{"formula": "monoclinic Y₅BiS₄", "sg": "C2/m, monoclinic", "xc": "r²SCAN", "normalized first moment of the occupied S 3p projected density of states about EF [eV]": -5.48}
{"formula": "monoclinic Hf₄Ti₂C₃P₃", "sg": "C2/c, monoclinic", "xc": "r²SCAN", "normalized first moment of the occupied P 3p projected density of states about EF [eV]": -3.35}
{"formula": "Ba4LaS5", "sg": "I4/m", "xc": "r²SCAN+rVV10", "normalized first moment of the occupied S 3p projected density of states about EF [eV]": -3.84}
{"formula": "rhombohedral CdSnSbAs", "sg": "R3m, rhombohedral", "xc": "r²SCAN+rVV10", "normalized first moment of the occupied As 4p projected density of states about EF [eV]": -2.50}
{"formula": "La6SnBi2Te3", "sg": "C2/m", "xc": "r²SCAN+rVV10", "normalized first moment of the occupied Te 5s projected density of states about EF [eV]": -12.02, "occupation n_5p per Te atom": 4.4, "normalized first moment of the occupied Te 5p projected density of states about EF [eV]": -3.80}
{"formula": "monoclinic Y₈As₄Se₃", "sg": "C2/m, monoclinic", "xc": "r²SCAN+rVV10", "normalized first moment of the occupied Se 4p projected density of states about EF [eV]": -4.96}
{"formula": "tetragonal YCuAs₂", "sg": "P4/nmm, tetragonal", "xc": "r²SCAN", "normalized first moment of the occupied As 4p projected density of states about EF [eV]": -3.27}
{"formula": "orthorhombic FrInTe", "sg": "Cmcm, orthorhombic", "xc": "r²SCAN+rVV10", "normalized first moment of the occupied Te 5p projected density of states about EF [eV]": -2.43}
{"formula": "monoclinic Tl₁₂PoS₅", "sg": "C2/m, monoclinic", "xc": "r²SCAN+rVV10", "normalized first moment of the occupied S 3p projected density of states about EF [eV]": -3.06}
{"formula": "hexagonal La₃TiBi₅", "sg": "P6₃/mcm, hexagonal", "xc": "r²SCAN+rVV10", "normalized first moment of the occupied Bi 6s projected density of states about EF [eV]": -10.89, "occupation n_6p per Bi atom": 3.5, "normalized first moment of the occupied Bi 6p projected density of states about EF [eV]": -2.47}
{"formula": "monoclinic Ag₃PuI₂Cl₆", "sg": "C2/m, monoclinic", "xc": "r²SCAN+U", "normalized first moment of the occupied I 5p projected density of states about EF [eV]": -1.67, "occupation n_3p per Cl atom": 5.4, "normalized first moment of the occupied Cl 3p projected density of states about EF [eV]": -2.85}
{"formula": "monoclinic La₄BiTe₂Se", "sg": "P2/m, monoclinic", "xc": "r²SCAN+rVV10", "normalized first moment of the occupied Se 4p projected density of states about EF [eV]": -4.43}
{"formula": "tetragonal EuRu₂As₂", "sg": "I4/mmm, tetragonal", "xc": "r²SCAN", "normalized first moment of the occupied As 4s projected density of states about EF [eV]": -12.21, "occupation n_4p per As atom": 3.3, "normalized first moment of the occupied As 4p projected density of states about EF [eV]": -4.62}
{"formula": "tetragonal Ca₂Ni₄InAs₃", "sg": "P4̄m2, tetragonal", "xc": "r²SCAN", "normalized first moment of the occupied As 4s projected density of states about EF [eV]": -11.82, "occupation n_4p per As atom": 4.1, "normalized first moment of the occupied As 4p projected density of states about EF [eV]": -4.09}
{"formula": "monoclinic K₂MgU₂Te₆", "sg": "C2/m, monoclinic", "xc": "r²SCAN+rVV10", "normalized first moment of the occupied Te 5s projected density of states about EF [eV]": -10.56, "occupation n_5p per Te atom": 4.6, "normalized first moment of the occupied Te 5p projected density of states about EF [eV]": -2.14}
{"formula": "rhombohedral CuInCr₄S₈", "sg": "R3m, rhombohedral", "xc": "r²SCAN", "normalized first moment of the occupied Cr 3d projected density of states about EF [eV]": -2.44, "occupation n_3p per S atom": 4.7, "normalized first moment of the occupied S 3p projected density of states about EF [eV]": -3.42}
{"formula": "RaAuAmSe3", "sg": "Cmcm", "xc": "r²SCAN+rVV10", "normalized first moment of the occupied Se 4p projected density of states about EF [eV]": -2.65}
{"formula": "cubic Cs₂CuAmBr₆", "sg": "Fm3̄m, cubic", "xc": "r²SCAN+rVV10", "normalized first moment of the occupied Am 5f projected density of states about EF [eV]": -0.73, "occupation n_4p per Br atom": 5.5, "normalized first moment of the occupied Br 4p projected density of states about EF [eV]": -3.04}
{"formula": "trigonal HfMnAs₂", "sg": "P3̄m1, trigonal", "xc": "r²SCAN", "normalized first moment of the occupied As 4p projected density of states about EF [eV]": -3.72}
{"formula": "rhombohedral KSn₂P₂", "sg": "R3̄m, rhombohedral", "xc": "r²SCAN+rVV10", "normalized first moment of the occupied P 3p projected density of states about EF [eV]": -2.60}